## vanadium (Im$\bar{3}$m, #229)
DFT-PBEsol results
volume of the conventional unit cell: 25.93 Å³
number of atoms in the cell: 2
volume per atom: 12.96 Å³

## SnPt$_6$Ti (P4/mmm, #123)
DFT-PBEsol results
volume of the conventional unit cell: 123.6 Å³
number of atoms in the cell: 8